compound & space group & case & theory & remark & result \\
\hline
Au2ZrAl & Fm-3m & (311) facet & r2SCAN meta-GGA & perhaps lowered by a distortion & specific surface energy 1.3 J/m2 \\
ZrTa2SiC2 & P63mc & - & DFT (PBEsol) & - & ΔHf -0.7 eV/atom \\
bis(thiourea) cadmium thiocyanate & P-1 & valence-band holes & r²SCAN+SOC & The holes are so heavy that they may hop rather than move in bands, which the calculation assumes & absolute Seebeck coefficient S(T = 600 K) at doping level N = 1e+18 cm⁻³ 841 uV/K; absolute Seebeck coefficient S(T = 600 K) at doping level N = 1e+19 cm⁻³ 643 uV/K; absolute Seebeck coefficient S(T = 600 K) at doping level N = 1e+20 cm⁻³ 445 uV/K; absolute Seebeck coefficient S(T = 600 K) at doping level N = 1e+21 cm⁻³ 248 uV/K \\
La2TeF4 & R-3m & (10-11) facet, F-terminated, with La beneath & r2SCAN meta-GGA & - & isotropic surface stress f (tensile positive) 1.7 N/m \\
Nb3Ir2In3 & P-62m & - & r2SCAN meta-GGA & - & number of electrons in occupied 4d states per Nb atom 4.2; barycentre of the filled part of the Nb 4d band referenced to the Fermi energy -2.69 eV; number of electrons in occupied 5d states per Ir atom 7.9; barycentre of the filled part of the Ir 5d band referenced to the Fermi energy -3.43 eV; number of electrons in occupied 5s states per In atom 1.0; barycentre of the filled part of the In 5s band referenced to the Fermi energy -6.53 eV \\
Ti4CoIr & P4/mmm & - & r2SCAN meta-GGA & - & calculated E_gap with SO coupling 0.00 eV \\
BiOBr/WSi2N4 van der Waals heterostructure & - & - & HSE06 with r²SCAN's spin-orbit shift & - & calculated energy gap of WSi2N4 2.73 eV; calculated energy gap of BiOBr 3.08 eV \\
Gd3Pd4Zn4 & Immm & (011) facet & r2SCAN meta-GGA & - & specific surface energy 1.2 J/m2 \\
Mn2Co5GeB2 & P4/mbm & - & r2SCAN meta-GGA & - & Mn 3d contribution to N(EF) in states per eV per Mn atom 0.31; Co 3d contribution to N(EF) in states per eV per Co atom 0.60; Ge 4s contribution to N(EF) in states per eV per Ge atom 0.020; Ge 4p contribution to N(EF) in states per eV per Ge atom 0.20; B 2p contribution to N(EF) in states per eV per B atom 0.13 \\
Ca7MgV8O16 & C2/m & - & HSE06 hybrid DFT & - & calculated bandgap energy 3.2 eV \\
DyPS4 & I41/acd & - & r2SCAN meta-GGA & - & one-dimensional rms displacement of Dy atoms at 298 K 0.098 Å; one-dimensional rms displacement of P atoms at 298 K 0.091 Å; one-dimensional rms displacement of S atoms at 298 K 0.110 Å \\
Nd2NiPdO5 & P2/m & temperature: 300 & r2SCAN meta-GGA & - & c-axis κ_lat at 300 K from first-principles Boltzmann transport (r²SCAN) 6.81 W m⁻¹ K⁻¹ \\